tetragonal Gd2CoGa8 (P4/mmm) / PBE+U / conventional cell volume 204.6 Å³ / number of atoms in the cell 11
trigonal GaB3N3P (P3m1) / GFN1-xTB (tight binding) / cell volume 94.53 Å³ / number of formula units Z 1
Mg2CdZn3Se6 (P31m) / PBE+D3(BJ)+U / unit cell volume 293.4 Å³ / number of formula units Z 1
TaAg8 (I4/mmm) / PBEsol / unit cell volume 302.0 Å³ / number of formula units Z 2
hexagonal CaNiAs (P6_3/mmc) / r2SCAN / conventional cell volume 115.8 Å³ / number of atoms in the cell 6 / volume per atom 19.30 Å³
trigonal AlBNP (P3m1) / PW91 / cell volume 46.58 Å³ / number of formula units Z 1
rhombohedral Lu6IrO12 (R-3) / r2SCAN / volume of the conventional unit cell (hexagonal axes, 57 atoms) 725.3 Å³ / volume per atom 12.72 Å³
AgCs2AlF6 (Fm-3m) / r2SCAN / cell volume V (Z = 4) 655.7 Å³ / volume per atom 16.39 Å³
orthorhombic manganese sulfide (Cmc2_1) / PBEsol / volume of the conventional unit cell 155.0 Å³ / number of formula units Z 4
Cu16Zn8Sn8OTe7Se24 (P1) / HSEsol / cell volume (64 atoms) 1513 Å³
α-germanium selenide (Pnma) / revPBE (remark: it relaxed far from the starting structure) / unit-cell volume (8 atoms) 307.3 Å³
rhombohedral HgHfN2 (R-3m) / PET-OMat-S (machine-learned potential) / unit cell volume (hexagonal axes) 183.4 Å³ / number of atoms in the cell 12
orthorhombic Y2RhAgAl4 (Amm2) / PET-OMAD-S (machine-learned potential) / unit cell volume (16 atoms) 299.3 Å³
Zn5HgTe6 (P1) / Stillinger-Weber (force field) (remark: doubtful: it relaxed to a cell whose proportions differ from the given one's by over 8%) / unit-cell volume (12 atoms) 328.7 Å³
CaNbS3 (Pm-3m) / r2SCAN / unit cell volume 111.2 Å³ / number of formula units Z 1
hexagonal MgFeNi2B2 (P6_2) / r2SCAN / volume of the unit cell (Z = 3) 180.7 Å³ / volume per atom 10.04 Å³
orthorhombic KLi2VS4 (Ama2) / r2SCAN+rVV10 / unit cell volume 766.7 Å³ / number of atoms in the cell 32
hexagonal Ca3NP (P6_3/mmc) / MACE-MPA-0 (machine-learned potential) / unit cell volume 216.8 Å³ / number of atoms in the cell 10 / volume per atom 21.68 Å³
rhombohedral Ga2NP (R3m) / PET-MAD-S 1.6 (machine-learned potential) / unit cell volume (hexagonal axes, 12 atoms) 187.3 Å³
rhombohedral magnesium metavanadate (R-3) / r2SCAN / unit cell volume (hexagonal axes) 321.6 Å³ / number of formula units Z 3
tetragonal RbNdTe4 (P4/nbm) / r2SCAN+rVV10 / conventional cell volume 435.4 Å³ / number of formula units Z 2 / volume per atom 36.28 Å³
tetragonal Fe5CoPtNi (P4/mmm) / PBEsol / volume of the conventional unit cell 93.68 Å³ / number of formula units Z 1
monoclinic Ag2IrO2(AsO4) (C2/m) / r2SCAN / volume of the conventional unit cell 533.6 Å³ / number of formula units Z 4 / volume per atom 13.34 Å³
LaNbO4 (I41/a) / r2SCAN / unit cell volume (Z = 4) 338.8 Å³